First-principles data

Calculations on PbSi2O6 in P-31m with r²SCAN+rVV10 yield a magnetic moment of 0.00 μB per atom.

Calculations on Sr2HfNbO6 in #14 with r²SCAN+rVV10 yield a magnetic moment of 0.00 μB per atom.

With SCAN, we obtain for Be3SiB2 in #224 a magnetic moment of 0.00 μB per atom.

With r²SCAN+rVV10, we obtain for Mg5TeSe4 in I4/m a magnetic moment of 0.00 μB per atom.

Calculations on KFeTc2O8 in #12 with r²SCAN+U yield a magnetic moment of 0.25 μB per atom.

With vdW-DF3-opt2, we obtain for PtIrTe3 in #166 a magnetic moment of 0.00 μB per atom.

Calculations on Na3Mg4Au3Sb2O12 in C2/m with r²SCAN yield a magnetic moment of 0.00 μB per atom.

Calculations on Zr3Mn2Rh in P4/mmm with r²SCAN yield a magnetic moment of 0.00 μB per atom.